Computed values

compound & symmetry & theory & remark & result \\
\hline
Au$_{3}$FeTi$_{8}$ & P4/mmm, tetragonal & DFT (r2SCAN) & - & volume of the conventional unit cell 194.8 Å³; number of formula units Z 1 \\
Cu$_{2}$CaSi$_{2}$N & I4/mmm, tetragonal & MACE-MPA-0 (machine-learned potential) & - & volume of the unit cell (Z = 2) 178.7 Å³; volume per atom 14.89 Å³ \\
BiAc$_{2}$HO & I$\bar{4}$m2, tetragonal & DFT (r2SCAN) & - & volume of the unit cell 244.2 Å³; number of formula units Z 2 \\
TaInAgLiTe$_{4}$ & P222, orthorhombic & DFT (PBEsol) & - & cell volume 255.5 Å³; number of atoms in the cell 8; volume per atom 31.93 Å³ \\
PdNb$_{4}$ & Fmmm, orthorhombic & DFT (PBEsol) & - & unit cell volume (20 atoms) 336.9 Å³; volume per atom 16.85 Å³ \\
GaBe$_{2}$Si$_{2}$N$_{5}$ & Cc, monoclinic & DFT (r2SCAN) & - & cell volume V 356.4 Å³; number of formula units Z 4 \\
Ta$_{4}$FeTe$_{4}$ & Cccm, orthorhombic & r2SCAN+rVV10 & - & volume of the conventional unit cell 1033 Å³; number of formula units Z 4; volume per atom 28.69 Å³ \\
La$_{2}$C$_{2}$F & C2/m, monoclinic & r2SCAN+rVV10 & - & cell volume (10 atoms) 172.5 Å³ \\
KGaTe2 & I213 & hybrid DFT (HSE06) & - & unit cell volume 1741 Å³; number of formula units Z 12; volume per atom 36.27 Å³ \\
Cu2AlBS4 & I-42m & r2SCAN+rVV10 & - & conventional cell volume (16 atoms) 255.5 Å³; volume per atom 15.97 Å³ \\
Sc$_{4}$In$_{2}$YLaTe$_{4}$ & I4mm, tetragonal & vdW-DF2 & - & cell volume V (Z = 2) 725.4 Å³ \\
NiCoGeSi & P2$_{1}$, monoclinic & PET-OMAD-S (machine-learned potential) & - & unit-cell volume 92.01 Å³; number of atoms in the cell 8 \\
WMoSe4 & P-3m1 & optB88-vdW & - & cell volume V 257.2 Å³; number of formula units Z 2 \\
Sn$_{2}$YLa & P4/mmm, tetragonal & DFT (PBEsol) & - & unit cell volume 110.0 Å³; number of formula units Z 1; volume per atom 27.49 Å³ \\
Zn$_{3}$CuNiSb$_{3}$ & P3m1, trigonal & DFT (r2SCAN) & - & conventional cell volume (8 atoms) 161.0 Å³; volume per atom 20.12 Å³ \\
Nb$_{5}$Ta$_{7}$ & Cmmm, orthorhombic & DFT (r2SCAN) & - & conventional cell volume (24 atoms) 432.7 Å³ \\
Al$_{2}$Ni$_{9}$Sc & P4/mmm, tetragonal & DFT (r2SCAN) & - & unit-cell volume 137.2 Å³; number of atoms in the cell 12 \\
MnTe (manganese telluride) & Fm$\bar{3}$m, cubic & DFT (r2SCAN) & not the ground state & unit cell volume 203.1 Å³; number of formula units Z 4 \\
Na3As & P63/mmc & DFT (PBEsol) & - & cell volume 197.1 Å³; number of atoms in the cell 8; volume per atom 24.64 Å³ \\
Zn$_{4}$S$_{2}$SeTe & P3m1, trigonal & DFT (r2SCAN) & - & unit cell volume 179.9 Å³; number of formula units Z 1; volume per atom 22.49 Å³ \\
SiGe5N8 & Pm & DFT-LDA & - & unit cell volume 167.5 Å³; number of formula units Z 1 \\
rock salt thallium chloride & Fm$\bar{3}$m, cubic & PET-MAD-S 1.6 (machine-learned potential) & - & cell volume V 266.8 Å³; number of formula units Z 4 \\
ZnMgSr$_{4}$As$_{4}$ & Cm, monoclinic & hybrid DFT (HSE06) & - & unit cell volume 561.4 Å³; number of formula units Z 2 \\
FrLaO2 & P63/mmc & DFT (PBEsol) & - & cell volume (8 atoms) 169.2 Å³ \\
spinel Sc$_{2}$MgTe$_{4}$ & - & r2SCAN+rVV10 & - & unit cell volume 1752 Å³; number of atoms in the cell 56 \\
SnHgLi$_{2}$ & F$\bar{4}$3m, cubic & DFT (r2SCAN) & - & unit cell volume (Z = 4) 309.0 Å³ \\
C10H10Br2N2Pd & C2/m & rVV10 & - & unit cell volume (Z = 2) 590.6 Å³; volume per atom 11.81 Å³ \\
Zn$_{2}$MnLa & P4/mmm, tetragonal & DFT (PBEsol) & - & unit cell volume 73.48 Å³; number of formula units Z 1 \\
ScOI (scandium oxyiodide) & C2/m, monoclinic & r2SCAN+D3(BJ) & - & volume of the unit cell 535.3 Å³; number of formula units Z 8 \\
PdKCs & P6$_{3}$/mmc, hexagonal & DFT (r2SCAN) & - & conventional cell volume (Z = 2) 222.8 Å³ \\
HfZrN2 & P4/mmm & vdW-DF & - & unit cell volume (4 atoms) 49.30 Å³ \\
Ag2ZnSnS4 & Pc & DFT (r2SCAN) & - & unit cell volume 368.6 Å³; number of formula units Z 2; volume per atom 23.04 Å³ \\